Computed values

1. tantalum nitride (10-10) [P-6m2] on top of platinum tetrafluoride (100) [Fdd2]: r2SCAN+rVV10 shortest interatomic distance across the interface 2.13 Å, interface dipole potential -3.98 eV
2. Tm-Pd-Sn compound TmPd2Sn [Fm-3m, No. 225]: DFT-r2SCAN ωp 4.76 eV, r.m.s. Fermi speed 6.21 ×10⁵ m/s, resistivity–mean free path product (ρλ) 14.0 ×10⁻¹⁶ Ω m²
3. LaYPd4Ge2 (lanthanum yttrium palladium germanide) [P-6m2, No. 187]: DFT-r2SCAN real dielectric function ε1(633 nm) -0.43, absorptive part ε2 of the complex permittivity for 633 nm light 7.1
4. Nb6HfBaK3Rb3O21 [R3, No. 146]: DFT-r2SCAN volume 13.4 Å3/atom
5. RuIrCuSi (ruthenium iridium copper silicide) [F-43m, No. 216]: DFT-r2SCAN ωp 6.00 eV, r.m.s. Fermi speed 3.88 ×10⁵ m/s, resistivity–mean free path product (ρλ) 6.40 ×10⁻¹⁶ Ω m²
6. Sc4CPS2 [P2/m, No. 10]: DFT-r2SCAN stiffness matrix element C44 91.6 GPa, stiffness matrix element C55 83.2 GPa, stiffness matrix element C66 86.9 GPa, stiffness matrix element C15 -9.2 GPa, stiffness matrix element C25 15.8 GPa, stiffness matrix element C35 0.7 GPa
7. Y3Co7Zn2 [R-3m]: DFT-r2SCAN mass density 7.39 g cm⁻³
8. La2MgNiO6 (lanthanum magnesium nickel oxide) [R-3, No. 148]: DFT-r2SCAN ΔEf -2.83 eV atom⁻¹
9. Mg-Mo-Ru compound MgMoRu2 [Fm-3m, No. 225]: DFT-r2SCAN Im ε_inter at ħω = 3 eV 30, Im ε_inter at ħω = 5 eV 10
10. Nowotny–Juza ZnLiN, uniaxial strain ε = +1% along [111]: SCAN total energy per atom referenced to zero strain 0.528 meV atom⁻¹, uniaxial tensile stress (negative in compression) 1.894 GPa
11. Y-Ir-Ag compound Y4IrAg3 [P4/mmm, No. 123]: DFT-r2SCAN shear modulus 30.7 GPa, Young's modulus of elasticity 82.0 GPa, ν 0.34, mass density 7.95 g cm⁻³, bulk modulus 83.5 GPa, universal anisotropy 0.16
12. Ni-In compound Ni4In [I4/m, No. 87]: r2SCAN + spin-orbit coupling spin-only magnetisation 0.29 T